Q: What does DFT (r2SCAN) give for LaCuAl6 in P4/mmm?
A: The mean interband ε2 from 800 to 2500 nm is 41.

Task: estimate the DFT (r2SCAN) result for CaMn4S8 in R-3m.
Answer: energy of formation -0.99 eV per atom